## La5PdTe4 (space group I4/mmm)
r2SCAN+rVV10 results
resistivity times mean free path along worst axis: 30.1 ×10⁻¹⁶ Ω m²

## Zr4Ti3Co2 (space group C2/m, monoclinic)
r²SCAN results
resistivity times mean free path along worst axis: 29.6 ×10⁻¹⁶ Ω m²

## ScRhZn (space group P-62m, hexagonal)
r²SCAN results
resistivity times mean free path along worst axis: 18.3 ×10⁻¹⁶ Ω m²

## Ca4PdIn (space group C2/c)
r²SCAN results
resistivity times mean free path along worst axis: 33.4 ×10⁻¹⁶ Ω m²

## Ca3Pt2Bi3 (space group Cmcm, orthorhombic)
r2SCAN+rVV10 results
resistivity times mean free path along worst axis: 54.7 ×10⁻¹⁶ Ω m²

## NbV3Sn2C2 (space group P3m1)
r²SCAN results
resistivity times mean free path along worst axis: 42.0 ×10⁻¹⁶ Ω m²

## La6As3P2Se (space group C2/m, monoclinic)
r2SCAN+rVV10 results
resistivity times mean free path along worst axis: 47.2 ×10⁻¹⁶ Ω m²

## CuMgIn4S8 (space group R3m, rhombohedral)
r²SCAN results
resistivity times mean free path along worst axis: 77.0 ×10⁻¹⁶ Ω m²
spin polarisation of current: -100 %

## La2RhSn2 (space group C2/m, monoclinic)
r²SCAN results
resistivity times mean free path along worst axis: 76.9 ×10⁻¹⁶ Ω m²

## PtAg2Au5 (space group Pbam, orthorhombic)
r²SCAN results
resistivity times mean free path along worst axis: 13.0 ×10⁻¹⁶ Ω m²

## La5Bi4Se (space group Immm, orthorhombic)
r2SCAN+rVV10 results
resistivity times mean free path along worst axis: 52.2 ×10⁻¹⁶ Ω m²

## CrNi2Rh3 (space group Cmmm, orthorhombic)
r²SCAN results
resistivity times mean free path along worst axis: 9.28 ×10⁻¹⁶ Ω m²
spin polarisation of current: -6 %

## BaMg4Au2 (space group P42/mnm, tetragonal)
r²SCAN results
resistivity times mean free path along worst axis: 22.8 ×10⁻¹⁶ Ω m²

## Ba2Sr4Sb3F2 (space group I4/mmm)
r2SCAN+rVV10 results
resistivity times mean free path along worst axis: 236 ×10⁻¹⁶ Ω m²

## La3Mg2 (space group I4/mmm)
r²SCAN results
resistivity times mean free path along worst axis: 111 ×10⁻¹⁶ Ω m²

## Ti2AgN (space group Cmcm, orthorhombic)
r²SCAN results
resistivity times mean free path along worst axis: 43.6 ×10⁻¹⁶ Ω m²

## BaSrRuO4 (space group I4mm)
r²SCAN results
resistivity times mean free path along worst axis: 483 ×10⁻¹⁶ Ω m²
spin polarisation of current: -95 %

## VW5Mo6 (space group Immm, orthorhombic)
r²SCAN results
resistivity times mean free path along worst axis: 9.36 ×10⁻¹⁶ Ω m²

## SrPtZn2 (space group Cmcm, orthorhombic)
r²SCAN results
resistivity times mean free path along worst axis: 32.0 ×10⁻¹⁶ Ω m²

## YMgAl (space group P-62m, hexagonal)
r²SCAN results
resistivity times mean free path along worst axis: 101 ×10⁻¹⁶ Ω m²

## RhAuBi6 (space group C2/m, monoclinic)
r2SCAN+rVV10 results
resistivity times mean free path along worst axis: 28.1 ×10⁻¹⁶ Ω m²

## RhPtGa3 (space group Immm, orthorhombic)
r²SCAN results
resistivity times mean free path along worst axis: 22.3 ×10⁻¹⁶ Ω m²

## Ba6PTe2I3 (space group C2/m, monoclinic)
r2SCAN+rVV10 results
resistivity times mean free path along worst axis: 41.7 ×10⁻¹⁶ Ω m²

## CuAu2Zn3 (space group Cmmm, orthorhombic)
r²SCAN results
resistivity times mean free path along worst axis: 9.26 ×10⁻¹⁶ Ω m²